Computed values

Sn2PbSiO8 (C2/m) was studied in DFT (LDA), where its heat of formation equals -1.97 eV atom⁻¹.
In5Al2GaN8 (Cm) was studied in r2SCAN+rVV10, where its heat of formation equals -0.53 eV atom⁻¹.
tetragonal C2 Ge1 Mn6 Si1 (I-42m) was studied in DFT (PBEsol) (remark: doubtful), where its heat of formation equals -0.27 eV atom⁻¹.
Within DFT (r2SCAN), monoclinic ordered ScGe₀.₅Si₀.₅ (P2₁/m) is found to have a heat of formation of -0.87 eV atom⁻¹.